Simulation summary

According to r²SCAN, Hf6Ti7B16 [Immm, #71] has a unit cell volume (58 atoms) of 633.9 Å³ and a volume per atom of 10.93 Å³.